According to r²SCAN+rVV10, Cs2Ce2NpS6 [C2/m, monoclinic] has a total spin moment of 5.00 μB/formula unit.

According to r2SCAN, LaCo3O6 [Cmcm] has a total spin moment of 0.00 μB/formula unit.

According to r2SCAN, Sc3CuSi2 [Pnma, orthorhombic] has a total spin moment of 0.00 μB/formula unit.

According to PBE, V2CoNi3Sn2 [Pn-3m] (remark: another spin order may be lower) has a total spin moment of 2.54 μB/formula unit.